According to DFT-r2SCAN, Sc4Cu3Au2 (C2/m, #12) has a ΔE_hull of 86 meV/atom, a cohesive energy per atom of 4.29 eV/atom, a Fermi-level density of states of 0.58 per eV per atom, a Sommerfeld parameter γ from the bare DOS at E_F of 12.24 mJ/(mol K²), a mass per unit volume of 8.06 g cm⁻³ and a formation energy with SOC of -0.464 eV/atom.
At the DFT-r2SCAN level, ErCd3 (Cmcm) shows a ΔE_hull of 0.0 meV/atom, a Fermi-level density of states of 0.41 per eV per atom, a Sommerfeld parameter γ from the bare DOS at E_F of 3.84 mJ/(mol K²) and a mass per unit volume of 9.19 g cm⁻³.
At the PBEsol+DMFT level, Fe2InN (P6_3/mmc, #194) shows a linear specific heat coefficient γ of 17.136 mJ/(mol K²).
According to DFT-r2SCAN, ScGeSe (P4/nmm, #129) has a ΔE_hull of 140 meV/atom, a cohesive energy per atom of 4.65 eV/atom, a Fermi-level density of states of 0.35 per eV per atom, a Sommerfeld parameter γ from the bare DOS at E_F of 2.49 mJ/(mol K²) and a mass per unit volume of 5.55 g cm⁻³.
According to DFT-r2SCAN, Cr3Ni2Rh6 (P-1, #2) has a ΔE_hull of 72 meV/atom, a cohesive energy per atom of 4.82 eV/atom, a Fermi-level density of states of 1.00 per eV per atom, a Sommerfeld parameter γ from the bare DOS at E_F of 26.1 mJ/(mol K²) and a mass per unit volume of 10.3 g cm⁻³.
According to DFT-r2SCAN, TiMnCoSi (F-43m, #216) has a phonon entropy S_ph(50 K) of 1.6 J/(mol K), a phonon entropy S_ph(100 K) of 12.4 J/(mol K), a phonon entropy S_ph(200 K) of 48.0 J/(mol K), a phonon entropy S_ph(298 K) of 79.2 J/(mol K), a phonon entropy S_ph(600 K) of 143.2 J/(mol K) and a phonon entropy S_ph(1000 K) of 192.8 J/(mol K).
At the PBEsol+DMFT level, V3W5 (Im-3m, #229) shows a linear specific heat coefficient γ of 10.440 mJ/(mol K²).
According to DFT-r2SCAN, PrRhSn (P-62m, #189) has a constant-volume heat capacity at 50 K of 35.1 J/(mol K), a constant-volume heat capacity at 100 K of 60.0 J/(mol K), a constant-volume heat capacity at 200 K of 70.5 J/(mol K), a constant-volume heat capacity at 298 K of 72.9 J/(mol K), a constant-volume heat capacity at 600 K of 74.4 J/(mol K) and a constant-volume heat capacity at 1000 K of 74.7 J/(mol K).
At the PBEsol+DMFT level, TiCo5 (Cm, #8) (-0.75% biaxial strain in the (010) plane) shows a linear specific heat coefficient γ of 52.710 mJ/(mol K²).
According to DFT-r2SCAN, ScNbB3 (Cmcm, #63) has a ΔE_hull of 26 meV/atom, a cohesive energy per atom of 6.67 eV/atom, a Fermi-level density of states of 0.29 per eV per atom, a Sommerfeld parameter γ from the bare DOS at E_F of 3.40 mJ/(mol K²) and a mass per unit volume of 5.38 g cm⁻³.
According to r2SCAN, harmonic, La6Ce3N10 (C2/m, #12) has a ratio of the frequencies just above and just below the lowest phonon gap in r2SCAN (1 for a gapless spectrum) of 1.03, a zero-point vibrational energy (ZPVE) from the r2SCAN meta-GGA of 41.3 meV/atom and a phonon entropy at 298 K calculated with r2SCAN of 560 J/(mol K).
At the PBEsol+DMFT level, Lu3PdNi2 (P4/mmm, #123) shows a linear specific heat coefficient γ of 8.814 mJ/(mol K²).
At the DFT-r2SCAN level, Cu2MgSiSe4 (Pmn2_1, #31) shows a constant-volume heat capacity at 50 K of 63.2 J/(mol K), a constant-volume heat capacity at 100 K of 121.6 J/(mol K), a constant-volume heat capacity at 200 K of 168.8 J/(mol K), a constant-volume heat capacity at 298 K of 184.0 J/(mol K), a constant-volume heat capacity at 600 K of 195.2 J/(mol K) and a constant-volume heat capacity at 1000 K of 198.4 J/(mol K).
According to r2SCAN, harmonic, B2 RuGa (Pm-3m) (element: Ru) has a ratio of the frequencies just above and just below the lowest phonon gap in r2SCAN (1 for a gapless spectrum) of 1, a zero-point vibrational energy (ZPVE) from the r2SCAN meta-GGA of 31.1 meV/atom, a phonon entropy at 298 K calculated with r2SCAN of 65.2 J/(mol K), a r2SCAN Ru-projected mean phonon frequency ⟨ω⟩ of 148 cm-1, a Ru-sublattice mean force constant at the r2SCAN level of 148 N/m and an RMS displacement of Ru along one axis at 0 K (r2SCAN) of 0.0358 Å.
According to DFT-r2SCAN, Sc3VC3 (Cmcm) has a ΔE_hull of 63 meV/atom, a cohesive energy per atom of 6.25 eV/atom, a Fermi-level density of states of 0.09 per eV per atom, a Sommerfeld parameter γ from the bare DOS at E_F of 1.54 mJ/(mol K²) and a mass per unit volume of 3.82 g cm⁻³.
At the PBEsol+DMFT level, Mo3ZrSe8 (P-3m1) shows a linear specific heat coefficient γ of 12.95 mJ/(mol K²).
According to DFT-r2SCAN, Y2Au3GaAl4 (P-4m2, #115) has a ΔE_hull of 3 meV/atom, a cohesive energy per atom of 4.31 eV/atom, a Fermi-level density of states of 0.34 per eV per atom, a Sommerfeld parameter γ from the bare DOS at E_F of 7.9 mJ/(mol K²), a mass per unit volume of 8.15 g cm⁻³ and a formation energy with SOC of -0.771 eV/atom.
At the r2SCAN, harmonic level, Ir2Ge5 (C2/c, #15) shows a ratio of the frequencies just above and just below the lowest phonon gap in r2SCAN (1 for a gapless spectrum) of 1.04, a zero-point vibrational energy (ZPVE) from the r2SCAN meta-GGA of 29.0 meV/atom and a phonon entropy at 298 K calculated with r2SCAN of 242.9 J/(mol K).
At the DFT-r2SCAN level, AgGaAl4 (P2/c, #13) shows a ΔE_hull of 104 meV/atom, a cohesive energy per atom of 3.26 eV/atom, a Fermi-level density of states of 0.34 per eV per atom, a Sommerfeld parameter γ from the bare DOS at E_F of 4.86 mJ/(mol K²) and a mass per unit volume of 4.74 g cm⁻³.
At the DFT-r2SCAN level, FeRh5Zn4 (P4/mmm, #123) shows a ΔE_hull of 1 meV/atom, a cohesive energy per atom of 4.20 eV/atom, a Fermi-level density of states of 0.36 per eV per atom, a Sommerfeld parameter γ from the bare DOS at E_F of 8.6 mJ/(mol K²) and a mass per unit volume of 10.38 g cm⁻³.
According to DFT-r2SCAN, BaMgAg4Zn2 (R-3m, #166) has a ΔE_hull of 107 meV/atom, a cohesive energy per atom of 2.39 eV/atom, a Fermi-level density of states of 0.44 per eV per atom, a Sommerfeld parameter γ from the bare DOS at E_F of 8.24 mJ/(mol K²) and a mass per unit volume of 6.98 g cm⁻³.
According to DFT-r2SCAN, MnPd6Au2 (C2/m, #12) has a ΔE_hull of 3 meV/atom, a cohesive energy per atom of 4.07 eV/atom, a Fermi-level density of states of 0.64 per eV per atom, a Sommerfeld parameter γ from the bare DOS at E_F of 13.59 mJ/(mol K²), a mass per unit volume of 12.97 g cm⁻³ and a formation energy with SOC of -0.224 eV/atom.
At the r2SCAN+rVV10 level, RbAg2SnCl8 (P-1, #2) shows a ΔE_hull of 77 meV/atom, a cohesive energy per atom of 2.89 eV/atom, a Fermi-level density of states of 0.14 per eV per atom, a Sommerfeld parameter γ from the bare DOS at E_F of 4.0 mJ/(mol K²), a mass per unit volume of 3.74 g cm⁻³ and a formation energy with SOC of -1.123 eV/atom.
According to DFT-r2SCAN, epsilon1-Cu3Ge (Pmmn) has a heat capacity per unit mass at room temperature of 0.381 J g⁻¹ K⁻¹ and a C_el of 0.8 J/(mol K).